Calculated properties

amorphous 61.2SiO₂·9.3Al₂O₃·17.5GeO₂·12ZrO₂ was studied in r2SCAN+rVV10 (remark: a learned potential made the glass), where its harmonic heat capacity (100 K) equals 0.238 J/(g K), its harmonic heat capacity (150 K) equals 0.368 J/(g K), its harmonic heat capacity (200 K) equals 0.475 J/(g K), its harmonic heat capacity (250 K) equals 0.564 J/(g K), its harmonic heat capacity (300 K) equals 0.636 J/(g K) and its harmonic heat capacity (400 K) equals 0.742 J/(g K).
an Ag₂In₂S₆Si(010) slab [Cc] (terminated by S (out of SiS₄), with SiS₃ (out of SiS₄) and Ag beneath, from the bulk band edges) was studied in DFT-r2SCAN, where its surface ionization energy equals 6.37 eV.
Within r2SCAN+U, an O₇P₂V(010) slab [Fdd2] (O-terminated, with P beneath, from the bulk band edges) is found to have a surface ionization energy of 8.16 eV.
Within MS1, Au₂Sb₂Sn [R3̄m] (+3% biaxial strain in the (0001) plane) is found to have a density of states within about 0.2 eV of the Fermi level of 0.492 states/eV per atom.
A random alloy of Co2MnGe0.75Ga0.25 [Fm-3m] was studied in DFT-r2SCAN, where its mean sizes of spin moments in atomic spheres (Co) equals 0.98 μB, its mean sizes of spin moments in atomic spheres (Mn) equals 3.11 μB and its mean sizes of spin moments in atomic spheres (Ga) equals 0.07 μB.
Within r2SCAN+U, Co₃GdO₆ [C2/m] is found to have an electron density of states mass of 3.1 m_e, an effective density of conduction states at 300 K of 1.4e+20 per cm³, a distance to the next conduction band of its spin of 0.11 eV, a distance to the conduction bottom of the other spin of 0.01 eV, a hole mass of 2.9 m_e and a hole density of states mass of 7.2 m_e.
Within r2SCAN+rVV10, As₅Cs₂Ga₃O₁₈ [C2/c] is found to have a formation energy of -1.72 eV/atom.
Ag₂AuY₃ [P4/mmm] was studied in DFT-r2SCAN, where its field gradient Vzz (Ag) equals 0.92 ×10²¹ V/m² and its field gradient's asymmetry (Ag) equals 0.00.
In₄ScZr₃ [P4/mmm] was studied in DFT-r2SCAN, where its states at the Fermi level equals 0.56 per eV per atom.
Within DFT (LDA), Co₉GaSc₂ [P4/mmm] is found to have a calculated band gap of 0.00 eV.
AlNiS₂ [I2₁2₁2₁] was studied in r2SCAN+U and HSE06, where its electronic permittivity equals 6.01, its ionic permittivity equals 1.79, its refractive index equals 2.45, its birefringence equals 0.129, its reflectance below the gap equals 0.177 and its electronic polarisability equals 11.0 Å³ per formula unit.
Within DFT (LDA), CaO₆Pb₂Ru [R3̄] is found to have a net magnetic moment of 0.09 μB/atom.
Within HSE06+SOC, Bi₂Ir [P2₁/c] is found to have a undoped conductivity over relaxation time (third, 300 K) of 0.18 ×10¹⁸ per Ω m s, a undoped conductivity over relaxation time (third, 600 K) of 0.99 ×10¹⁸ per Ω m s and a undoped conductivity over relaxation time (third, 900 K) of 3.0 ×10¹⁸ per Ω m s.
Within DFT-PBEsol, a CoRu₃Si₅W(110) slab [P4mm] (4.1 Å film) is found to have a density of states within about 0.2 eV of the Fermi level of 0.670 states/eV per atom.
Ag₉Ba₃In₂ [Immm] was studied in DFT-r2SCAN, where its nearest neighbours (Ag–Ag) equals 2.84 Å, its nearest neighbours (Ag–In) equals 2.89 Å and its nearest neighbours (Ba–Ag) equals 3.40 Å.
Pnma CaTiO3(100) on Pm-3m LaAlO3(110) was studied in r2SCAN+rVV10 with HSE06 band edges, where its valence offset (film less substrate) equals -0.395 eV and its conduction offset (film less substrate) equals -1.34 eV.
Within rVV10, the point defect Cr_{V} (site 1 of 2) in S₇SeV₂W₂ [P1] (1 in 4) is found to have a lattice constant a of 3.224 Å, a lattice constant b of 5.581 Å, a lattice constant c of 12.69 Å, a mean distance from the doped site to its 6 nearest neighbours of 2.362 Å and a change in volume per atom of -0.958 %.
amorphous Hf53Al47 oxynitride with 20% N was studied in r2SCAN+rVV10 (remark: a learned potential made the glass), where its mean Born charge (Al) equals 2.93 e, its mean Born charge (Hf) equals 4.72 e, its mean Born charge (N) equals -2.83 e and its mean Born charge (O) equals -2.32 e.
HfSZr [C2/m] was studied in DFT-r2SCAN, where its electrons per atom (filled shells, Hf 5d) equals 3.0, its band centre from the Fermi level (filled shells, Hf 5d) equals -2.48 eV, its electrons per atom (filled shells, Zr 4d) equals 3.1, its band centre from the Fermi level (filled shells, Zr 4d) equals -2.32 eV, its electrons per atom (filled shells, S 3p) equals 4.5 and its band centre from the Fermi level (filled shells, S 3p) equals -6.09 eV.
LaYO3 [C2] was studied in DFT-r2SCAN, where its elastic constant (C11) equals 199 GPa, its elastic constant (C12) equals 99.6 GPa, its elastic constant (C13) equals 89.1 GPa, its elastic constant (C22) equals 184 GPa, its elastic constant (C23) equals 103 GPa and its elastic constant (C33) equals 202 GPa.
Within DFT-r2SCAN, LaMgNO [Pmc2₁] is found to have a distance to the next valence band of 0.01 eV.
Cl₆Cs₂GeZn [Fm3̄m] was studied in DFT (LDA), where its lowest optical phonon at the zone centre (negative if imaginary) equals 50.29 cm⁻¹.
Within r2SCAN+rVV10 with HSE06 band edges, the point defect Hᵢ in As₄Mg₅Rb₂ [Cmcm] (in the growth that favours it most) is found to have a formation energy with Fermi level in mid gap of 1.73 eV.
CoFe₃ [Cmmm] was studied in DFT-r2SCAN, where its width of hyperbolic range equals 0.00 eV and its mean interband ε2 from 800 to 2500 nm equals 26.